Calculations on the N_O defect in AgGeO5Sb [C2/c] (Wyckoff position 8f (0.11, 0.2, 0.62)) with DD-RSH-CAM yield a (+1/0) donor level above the valence band of 0.33 eV, a (+1/0) donor level below the conduction band of 3.41 eV, a (0/-1) acceptor level above the valence band of 2.36 eV and a (0/-1) acceptor level below the conduction band of 1.39 eV.